Calculated properties

At the r2SCAN+rVV10 level, InCrS3 [P2_1/m] shows a hole density of states mass of 1.5 m_e, an effective density of valence states at 300 K of 4.4e+19 per cm³ and a distance to the next valence band of its spin of 0.33 eV.
At the r2SCAN+rVV10 level, SBr4 [Ama2] shows a hole density of states mass of 5.4 m_e, an effective density of valence states at 300 K of 3.1e+20 per cm³ and a distance to the next valence band of 0.00 eV.
According to r2SCAN+rVV10, bismuthyl iodate (BiO(IO3)) [Pca2_1] has a hole density of states mass of 6.7 m_e, an effective density of valence states at 300 K of 4.3e+20 per cm³ and a distance to the next valence band of 0.00 eV.
At the r2SCAN+rVV10 level, AsP3 [Pm] shows a hole density of states mass of 1.4 m_e, an effective density of valence states at 300 K of 4e+19 per cm³ and a distance to the next valence band of 1.28 eV.
At the r2SCAN+rVV10 level, RhIBr2 [C2/m] shows a hole density of states mass of 1.6 m_e, an effective density of valence states at 300 K of 5.2e+19 per cm³ and a distance to the next valence band of 0.49 eV.
According to r²SCAN, AgSO4·H2O [P-1] has a hole density of states mass of 12 m_e, an effective density of valence states at 300 K of 1.1e+21 per cm³ and a distance to the next valence band of its spin of 0.01 eV.
According to r2SCAN+rVV10, BiSbBr6 [C2] has a hole density of states mass of 3.3 m_e, an effective density of valence states at 300 K of 1.5e+20 per cm³ and a distance to the next valence band of 0.48 eV.
According to r2SCAN+rVV10, GeTeSe [P1] has a hole density of states mass of 2.6 m_e, an effective density of valence states at 300 K of 1.1e+20 per cm³ and a distance to the next valence band of 0.47 eV.